First-principles data

orthorhombic BaCdMgSb₂ [No. 62], temperature: 600, bands: hse06, carriers: electrons, doping: 19
functional: phonons at Γ and the response to a field (r2SCAN)
total (electronic + ionic) dielectric constant passed to AMSET: 22.1
effective polar optical phonon energy ħω_po: 15 meV

Y2CoInGa [Cm]
functional: optPBE-vdW
near-Fermi-level density of states (DOS, window half-width ≈ 0.4 eV): 0.748 states/eV per atom

rhombohedral As₂Ba₂O₈Sr [No. 166], holes
functional: HSE06 + SOC
peak thermoelectric power factor per relaxation time at 300 K: 13 ×10¹⁰ W/(m K² s)
peak thermoelectric power factor per relaxation time at 600 K: 20 ×10¹⁰ W/(m K² s)
peak thermoelectric power factor per relaxation time at 900 K: 20 ×10¹⁰ W/(m K² s)

monoclinic AuF [No. 11]
functional: HSE06 + SOC
σ_3/τ (undoped, 300 K): 0.011 ×10¹⁸ per Ω m s
σ_3/τ (undoped, 600 K): 0.24 ×10¹⁸ per Ω m s
σ_3/τ (undoped, 900 K): 0.74 ×10¹⁸ per Ω m s